First-principles data

Q: What does r2SCAN give for the erbium rhodium phosphide ErRhP (Pnma)?
A: The volume of the unit cell is 199.6 Å³ and the number of formula units Z is 4.

Task: estimate the r2SCAN result for TiNbZn (Fmm2).
Answer: volume of the unit cell 197.0 Å³ and number of formula units Z 4

Task: estimate the r2SCAN result for intermetallic Sc₈Zr₂ZnHg (I4/mmm).
Answer: volume of the unit cell 553.5 Å³ and number of formula units Z 2

Task: estimate the rVV10 result for Mo₃S₃Se₂Te (P3m1).
Answer: volume of the unit cell 185.4 Å³ and number of formula units Z 1

Task: estimate the r2SCAN result for Ni2Mn3O8 (Pmn21).
Answer: volume of the unit cell (Z = 2) 255.1 Å³

Task: estimate the PBEsol result for Ag₂AlBTe₄ (I-4).
Answer: volume of the unit cell 425.9 Å³ and number of formula units Z 2

Q: What does PET-MAD-S 1.6 (machine-learned potential) give for the ruthenium boride Ru₂B (Pnnm)?
A: The volume of the unit cell is 70.11 Å³ and the number of atoms in the cell is 6.

Q: What does PET-MAD-S 1.6 (machine-learned potential) give for RbBrF₆ (R-3m)?
A: The volume of the unit cell (hexagonal axes, Z = 3) is 392.5 Å³.

Q: What does r2SCAN+rVV10 give for Ga₂O(CN₂)₂ (P4₂/mnm)?
A: The volume of the unit cell (18 atoms) is 250.4 Å³.

Q: What does PET-MAD-S 1.6 (machine-learned potential) give for Ti₂Si₃Ge (C2)?
A: The volume of the unit cell is 172.0 Å³ and the number of formula units Z is 2.

Q: What does PBEsol give for Ta₃SiGe₄ (P-43m)?
A: The volume of the unit cell (8 atoms) is 191.0 Å³ and the volume per atom is 23.87 Å³.

Q: What does r2SCAN give for Al₃GaPAs₂Sb (P1)?
A: The volume of the unit cell is 189.5 Å³, the number of formula units Z is 1 and the volume per atom is 23.68 Å³.

Q: What does r2SCAN give for Hf₂SnGeO₈ (Cm)?
A: The volume of the unit cell is 323.1 Å³, the number of formula units Z is 2 and the volume per atom is 13.46 Å³.

Q: What does r2SCAN give for the hafnium zirconium cobalt antimonide HfZrCo₂Sb₂ (Pm)?
A: The volume of the unit cell (24 atoms) is 442.3 Å³.

Q: What does MACE-MPA-0 (machine-learned potential) give for Ca6Te2Se3 (C2/m)?
A: The volume of the unit cell (Z = 2) is 673.6 Å³.

Q: What does PBEsol give for RbSbF6 (R-3)?
A: The volume of the unit cell (hexagonal axes) is 395.7 Å³ and the number of atoms in the cell is 24.